When CuIr2Ni2 (#2) is calculated with r²SCAN, the Ni-3d N(EF) per eV per Ni atom is 1.03, the Ir-5d N(EF) per eV per Ir atom is 1.20 and the Cu-3d N(EF) per eV per Cu atom is 0.22.
We ran r²SCAN on L12 Ga3Ho and found that its superconducting transition temperature for μ* = 0.10 without 4f moments is 4.7 K and its superconducting transition temperature for μ* = 0.16 without 4f moments is 2.4 K.
When C28H38Br2Cu2N2P2PtS2 (#2) is calculated with r²SCAN+rVV10, the E_above_hull is 207 meV/atom, the energy of cohesion is 4.54 eV/atom, the mass per unit volume is 2.02 g cm⁻³ and the formation energy per atom including spin-orbit coupling is -0.058 eV/atom.
We ran r²SCAN+rVV10 on C10H12N2O5 (#4) and found that its E_above_hull is 240 meV/atom, its energy of cohesion is 4.82 eV/atom and its mass per unit volume is 1.62 g cm⁻³.
We ran r²SCAN on BeSe2Zn (#26) and found that its E_above_hull is 23 meV/atom, its energy of cohesion is 3.45 eV/atom and its mass per unit volume is 4.86 g cm⁻³.
When Ag2AlCu (#99) is calculated with BLYP, the heat of formation is -0.06 eV/atom.
When a (100) slab of NiPTa (#62) (9.1 Å slab) is calculated with GGA-PBEsol, the WF is 4.98 eV.
When a carbon-on-phosphorus substitution (C_{P}) in CdPSbSn (#9) is calculated with DD-RSH-CAM, the acceptor ionization energy (0/−1) is 0.02 eV and the E_CBM - E(0/−1) is 0.56 eV.
We ran r²SCAN on Co3Sc2V (#194) and found that its absolute value of the nuclear quadrupole coupling constant of vanadium is 4.45 MHz, its maximum vanadium nuclear quadrupole resonance (NQR) frequency is 0.954 MHz, its EFG Vzz (Co) is 2.67 ×10²¹ V/m², its EFG asymmetry parameter η at the Co site is 0.12, its absolute value of the nuclear quadrupole coupling constant of cobalt is 27.1 MHz and its maximum cobalt nuclear quadrupole resonance (NQR) frequency is 5.81 MHz.
When AtMnO6Rb (#149) is calculated with r²SCAN shifted to the HSE06 gap, the long-wavelength index of refraction is 2.06, the electronic contribution to the dielectric constant is 4.25, the 589 nm refractive index is 2.19, the long-wavelength birefringence is 0.265, the birefringence Δn at 589 nm is 0.359 and the direct absorption onset at α = 1 μm⁻¹ is 2.68 eV.
When Gd3O7U (#2) is calculated with r²SCAN+U, the Gd spin moment magnitude (with SOC) is 6.82 μB, the U spin moment magnitude (with SOC) is 0.79 μB and the total spin moment M_spin with spin–orbit coupling (SOC) is 7.90 μB per formula unit.
We ran r²SCAN+rVV10 on GeRb2Se2Te (#12) and found that its Rb 4p orbital occupancy per atom is 6.0, its occupied Rb 4p band center relative to the valence band maximum is -10.67 eV, its Ge 4s orbital occupancy per atom is 1.3, its occupied Ge 4s band center relative to the valence band maximum is -9.22 eV, its Ge 4p orbital occupancy per atom is 2.3 and its Te 5s orbital occupancy per atom is 1.8.
We ran r²SCAN on Rh4Si3Sr (#123) and found that its imaginary dielectric function ε2 (interband only) at 0.5 eV is 36, its imaginary dielectric function ε2 (interband only) at 0.75 eV is 31, its imaginary dielectric function ε2 (interband only) at 1 eV is 32, its imaginary dielectric function ε2 (interband only) at 1.25 eV is 24, its imaginary dielectric function ε2 (interband only) at 1.5 eV is 19 and its imaginary dielectric function ε2 (interband only) at 2 eV is 20.
We ran PET-OMAD-S (machine-learned potential) on SrCaNI (P63mc) and found that its lowest zone-centre optic mode frequency (negative when imaginary) is 47.08 cm⁻¹, its mean κ_lat (T = 300 K) is 2.530 W/mK, its κL (⊥ c, 300 K) is 3.043 W/mK, its lattice contribution to the c-axis thermal conductivity at 300 K is 1.503 W/mK and its average κL at 300 K (isotopically pure) is 2.534 W/mK.
When a zirconium-on-erbium substitution (Zr_{Er}) in Er2HfS5 (#62) (growth conditions giving the lowest defect formation energy) is calculated with r²SCAN with HSE06 band edges (remark: further charges may be stable), the formation energy at the VBM for charge state +1 is -1.02 eV, the formation energy at the VBM for charge state 0 is 0.59 eV and the formation energy at the VBM for charge state -1 is 3.02 eV.
We ran RPA+ on HSE06's orbitals on Ru migration by the interstitial mechanism in HfO2 (polar orthorhombic, charge +2) (remark: this method missed its lab check) and found that its migration barrier along [0 0 1] is 3.68 eV.